{"compound": "SnV2Zr2Ge", "space_group": "Imma", "method": "optPBE-vdW", "unit cell volume (24 atoms) [Å³]": 444.9, "volume per atom [Å³]": 18.54}